{"formula": "Ni3Ga", "sg": "Fm-3m", "xc": "LDA (VWN)", "density of states N(E) averaged over approximately E_F ± 0.2 eV [states/eV per atom]": 0.765, "average v_F [10⁵ m/s]": 3.105}